Computed values

We ran r²SCAN+rVV10 on CeAgCl₆ [C2/m] and found that its electron effective mass at 7° from c* is 3.6 mₑ, its electron m* (∥ b) is 5.2 mₑ and its effective electron mass at 7° to the a direction is 22 mₑ. When AmS2O9 [P-1] is calculated with r2SCAN, the [11̄1]-direction electron mass is 2.7 mₑ. We ran r2SCAN on K₂B₄O₇ [P1̄] and found that its me* at 8° from b is 0.60 mₑ, its effective electron mass at 13° to the a direction is 0.62 mₑ and its electron effective mass at 12° from c* is 0.71 mₑ. We ran r2SCAN on RbCrIO6 [C2] and found that its me*[100] is 27 mₑ. We ran r²SCAN+U+rVV10 on CsYMnBr6 [P312] and found that its conduction-band effective mass parallel to the ab plane is 1.7 mₑ and its electron m* (∥ c) is 7.6 mₑ. We ran r²SCAN+rVV10 on RbLiZnCl₄ [P2₁/m] and found that its electron effective mass at 4° from c* is 0.44 mₑ, its electron m* (∥ b) is 0.48 mₑ and its effective electron mass at 4° to the a direction is 0.52 mₑ. We ran r²SCAN+rVV10 on Tl₂CeAcSe₄ [P2/m] and found that its electron m* (∥ b) is 6.6 mₑ, its effective electron mass at 2° to the a direction is 9.8 mₑ and its electron effective mass at 2° from c* is 29 mₑ. We ran r²SCAN+rVV10 on Rb₃VO₃S [R3c] and found that its conduction-band effective mass parallel to the ab plane is 6.7 mₑ and its electron m* (∥ c) is 9.6 mₑ. When Cm₅Ru₂O₁₂ [C2/m] is calculated with r2SCAN, the me*[100] is 2.5 mₑ and the electron m* (∥ b) is 4.4 mₑ. When BiTeAt [P3m1] is calculated with r²SCAN+rVV10, the conduction-band effective mass parallel to the ab plane is 0.25 mₑ and the electron m* (∥ c) is 0.64 mₑ. When FrCdAuS2 [Cmme] is calculated with r²SCAN+rVV10, the electron m* (∥ b) is 0.30 mₑ, the me*[100] is 0.39 mₑ and the electron m* (∥ c) is 1.3 mₑ. When ZrC5H5Br3 [P-1] is calculated with r²SCAN+rVV10, the electron effective mass at 7° from [011] is 9.0 mₑ, the effective electron mass at 19° to the a direction is 31 mₑ and the electron effective mass at 12° from [111̄] is 49 mₑ. We ran r2SCAN on Cs₃In₃(PO₄)₄ [C2/c] and found that its electron effective mass at 16° from c* is 0.47 mₑ, its effective electron mass at 16° to the a direction is 0.52 mₑ and its electron m* (∥ b) is 0.58 mₑ. When C₆H₁₂N₂O₇P₂ [P1̄] is calculated with r²SCAN+rVV10, the electron effective mass at 5° from [11̄0] is 6.5 mₑ and the electron effective mass at 5° from [110] is 16 mₑ. When CuMgSi₂O₆ [C2/c] is calculated with r2SCAN, the electron effective mass at 3° from c* is 46 mₑ and the electron m* (∥ b) is 47 mₑ. We ran r2SCAN on Na₂Mg₂RuH₈ [Pbam] and found that its electron m* (∥ c) is 0.46 mₑ, its me*[100] is 0.70 mₑ and its electron m* (∥ b) is 9.5 mₑ. We ran r2SCAN on BaSnTeO₆ [P312] and found that its conduction-band effective mass parallel to the ab plane is 0.43 mₑ and its electron m* (∥ c) is 0.61 mₑ. We ran r²SCAN+rVV10 on Ba₂LaMnTe₅ [Cmc2₁] and found that its electron m* (∥ c) is 4.2 mₑ, its electron m* (∥ b) is 5.9 mₑ and its me*[100] is 12 mₑ. When RbK2GeF8 [P2/m] is calculated with r2SCAN, the me*[100] is 12 mₑ. We ran r²SCAN+U on Mn2Pd3O8 [C2/m] and found that its electron effective mass at 18° from [101] is 1.1 mₑ, its electron m* (∥ b) is 1.9 mₑ and its electron effective mass at 19° from [101̄] is 1.9 mₑ. We ran r²SCAN+rVV10 on KNbH₂Cl₈ [P1̄] and found that its electron m* (∥ b) is 3.7 mₑ, its effective electron mass at 22° to the a direction is 7.2 mₑ and its electron effective mass at 20° from c* is 10 mₑ. We ran r2SCAN on BaLaCuRuO₆ [P1] and found that its effective electron mass at 10° to the a direction is 0.86 mₑ, its me* at 10° from b is 2.8 mₑ and its electron effective mass perpendicular to the ab plane is 41 mₑ. We ran r²SCAN+rVV10 on C₇H₁₆B₉N [Cc] and found that its electron m* (∥ b) is 9.6 mₑ and its electron mass 7° off the c-axis is 11 mₑ. We ran r²SCAN+U+rVV10 on RbPbFeBr₅ [C2/c] and found that its effective electron mass at 4° to the a direction is 8.5 mₑ, its electron m* (∥ b) is 9.1 mₑ and its electron effective mass at 4° from c* is 23 mₑ. We ran r²SCAN+rVV10 on Cs₂CoPd₂S₄ [Fmmm] and found that its me*[100] is 0.57 mₑ, its electron m* (∥ b) is 2.6 mₑ and its electron m* (∥ c) is 9.7 mₑ. When C10H12N2O7 [P1] is calculated with r²SCAN+rVV10, the me*[100] is 1.3 mₑ, the me* at 6° from b is 20 mₑ and the electron effective mass at 5° from c* is 47 mₑ. We ran r²SCAN+rVV10 on C₁₇H₁₇N₃O₄ [P1] and found that its me* at 8° from b is 3.9 mₑ, its effective electron mass at 6° to the a direction is 5.5 mₑ and its electron effective mass at 5° from c* is 19 mₑ. We ran r²SCAN+rVV10 on Sr2CaI6 [C2/m] and found that its electron m* (∥ b) is 0.53 mₑ, its electron effective mass at 25° from c* is 0.62 mₑ and its electron effective mass at 2° from [101̄] is 0.84 mₑ. We ran r²SCAN+rVV10 on RbKYb₂P₂ [P4mm] and found that its conduction-band effective mass parallel to the ab plane is 0.99 mₑ and its electron m* (∥ c) is 0.49 mₑ. When C₁₆H₁₂BrNO₅S [P1̄] is calculated with r²SCAN+rVV10, the me*[100] is 4.2 mₑ. When Rb₃CmSb₂O₆ [P3̄m1] is calculated with r2SCAN, the conduction-band effective mass parallel to the ab plane is 0.77 mₑ and the electron m* (∥ c) is 1.4 mₑ. We ran r2SCAN on SrAu₂F₈ [I422] and found that its conduction-band effective mass parallel to the ab plane is 6.1 mₑ and its electron m* (∥ c) is 1.9 mₑ.